Calculated properties

At the r²SCAN level, GaO<sub>8</sub>SbTa<sub>2</sub> (space group #3) (remark: doubtful: the cell and its end members may not have kept one structure) shows an energy of mixing from SbTaO4 and GaTaO4 in the Pnc2 structure of 39.52 meV/atom.